Compound, Symmetry, System, Functional, Remark, Result, observed
Sn2VS4Se2, Cm, spins alternating (010) planes, HSE06+D3(BJ), -, total magnetic moment per atom 0.0 μ_B/atom, -
copper tungstate (CuWO4), P-1, "(110) facet, O termination above WO, from the bulk band edges", r²SCAN, -, surface IP 7.8 eV, -
CuSrLiF6, P312, -, PBEsol+SOC, -, total magnetic moment per atom 0.2 μ_B/atom, -
HgEu, Pm-3m, "neutral Eu vacancy (V_Eu), 32-atom cell", r²SCAN, doubtful, electronic density of states near the Fermi level (within about 0.4 eV) 2.217 states/eV per atom, -
Ni3S2, R32, -, r2SCAN-L, -, enthalpy of formation -0.4 eV per atom, formation enthalpy -48.5 kcal/mol (heazlewoodite)
Ba3PaZr2O9, P-3m1, -, r²SCAN, -, density of electronic states at εF 0.18 per eV per atom, -
Eu2CsF7, C2/m, -, r2SCAN+rVV10, the magnetic order is undecided, total magnetic moment per atom 1.2 μ_B/atom, -
KAmSiSe4, P21, -, r2SCAN+rVV10, -, total magnetic moment per atom 0.9 μ_B/atom, -
tetragonal calcium titanate perovskite, -, hole-type charge carriers, r2SCAN + spin-orbit coupling, -, Seebeck coefficient α for a doping density of 1e+18/cm³ at 600 K 817 uV/K; Seebeck coefficient α for a doping density of 1e+19/cm³ at 600 K 619 uV/K; Seebeck coefficient α for a doping density of 1e+20/cm³ at 600 K 421 uV/K; Seebeck coefficient α for a doping density of 1e+21/cm³ at 600 K 227 uV/K, -
monolayer MoTeS stacked on monolayer ZrSSe, -, -, HSE06 with r2SCAN's spin-orbit shift, -, computed band gap of ZrSSe 1.376 eV; computed band gap of MoTeS 1.490 eV, -
TaTiSb, I4/mmm, Sb-121 Mossbauer data, r²SCAN, -, "δIS (Sb, rel. to InSb) 2.35 mm/s; signed quadrupole coupling constant (QCC) of Sb 0.96 mm/s; Sb-site Vzz -2.19 ×10²¹ V/m²; EFG asymmetry (Sb) 0.08", -
ilmenite-type magnesium metasilicate, -, "Ru at the Si position (Ru_Si), 1 in 14", BLYP, -, computed largest energy gap near the Fermi level 2.683 eV; computed E_LUMO − E_HOMO 0.338 eV, "undoped MgSiO3 (enstatite, Pbca): band gap 8.8 eV (300 K, normal-incidence specular reflectance)"